First-principles data

r2SCAN meta-GGA run on CoLaP (I41md, No. 109) finished: nearest neighbours (Co–P) = 2.30 Å, nearest neighbours (La–P) = 3.10 Å
r2SCAN meta-GGA run on Cl6GeRbSc (P312, No. 149) finished: mean electronic relative permittivity = 3.039, long-wavelength refractive index (mean over directions) = 1.743, birefringence (extraordinary less ordinary index) = -0.228
HSE06 hybrid DFT run on TaW2 (I4/mmm, No. 139), vanadium substitutional on tungsten, 1-in-18 replacement finished: substitution energy = 0.2 eV
r2SCAN meta-GGA run on Am2F8Rb (C2/m, No. 12) finished: calculated band gap with spin-orbit coupling = 0.00 eV